DFT-r2SCAN predicts that Mg5PdAu6 [#71] has a bare plasma frequency ωpl of 6.84 eV, a root mean square (RMS) electron velocity on the Fermi surface of 10.5 ×10⁵ m/s, a ρλ of 11.5 ×10⁻¹⁶ Ω m², a plasma frequency along the direction where it is lowest of 6.43 eV, a ħω_p (max) of 7.15 eV and a resistivity–mean free path product along the best axis of 10.8 ×10⁻¹⁶ Ω m².

r2SCAN with HSE06 band edges gives substitutional oxygen on the fluorine site in rhombohedral gallium fluoride a number of singly occupied orbitals in the +1 charge state of 2, a number of singly occupied orbitals in the 0 charge state of 1 and a number of singly occupied orbitals in the -1 charge state of 0.00.

DFT (LDA) predicts that LaPdAs [P-6m2] has a V/N of 21.3 Å^3/atom.

r2SCAN+rVV10 with HSE06 band edges gives orthorhombic Si2N2O(100) deposited on orthorhombic Ca2SiO4(010) a valence band offset ΔEv (positive if lower in the substrate) of -0.08 eV and a conduction band offset ΔEc (positive if lower in the substrate) of 0.64 eV.